Computed values

| formula | symmetry | functional | E_above_hull [meV atom⁻¹] | atomisation energy per atom [eV/atom] | density [g/cm3] | formation enthalpy with spin-orbit coupling [eV/atom] |
|---|---|---|---|---|---|---|
| I4 Na1 U1 | C2/m | r²SCAN+rVV10 | 49 | 3.43 | 5.14 | -1.236 |